Simulation summary

| crystal | symmetry | case | theory | remark | result | observed |
|---|---|---|---|---|---|---|
| hcp Zn | - | (0001) in-plane biaxial strain of +2.4% | GGA-PBE | - | directionally averaged bare plasma frequency 8.997 eV; in-plane Drude plasma frequency 7.637 eV; ωp ∥ c 11.23 eV; product of resistivity and electron mean free path, averaged over directions 9.142 10⁻¹⁶ Ω m²; ρ0λ within the basal plane 11.40 10⁻¹⁶ Ω m²; (ρλ)_c 6.549 10⁻¹⁶ Ω m² | unstrained Zn (P63/mmc): plasma energy = 10 eV, plasma energy = 10.01 eV |
| rhombohedral Sb | - | - | r²SCAN | - | directionally averaged bare plasma frequency 2.429 eV; in-plane Drude plasma frequency 2.753 eV; ωp ∥ c 1.595 eV; product of resistivity and electron mean free path, averaged over directions 79.07 10⁻¹⁶ Ω m²; ρ0λ within the basal plane 63.01 10⁻¹⁶ Ω m²; (ρλ)_c 161.3 10⁻¹⁶ Ω m² | - |
| fcc Ca | Fm-3m | +1% biaxial strain in the (111) plane | r²SCAN | doubtful | directionally averaged bare plasma frequency 4.708 eV; in-plane Drude plasma frequency 4.665 eV | - |
| TiNbMo2 | No. 225 | - | GGA-PBEsol | - | directionally averaged bare plasma frequency 7.824 eV; product of resistivity and electron mean free path, averaged over directions 5.175 10⁻¹⁶ Ω m²; Voigt-Reuss-Hill Poisson ratio ν_VRH 0.395; aggregate compressional wave velocity VP 5.558 km s⁻¹; speed of sound (shear waves, polycrystal) 2.319 km s⁻¹; Debye temperature from elastic wave velocities 311.2 K | - |
| CsCl-type MgRh | Pm-3m | - | GGA-PBEsol | - | directionally averaged bare plasma frequency 6.988 eV; product of resistivity and electron mean free path, averaged over directions 7.722 10⁻¹⁶ Ω m² | - |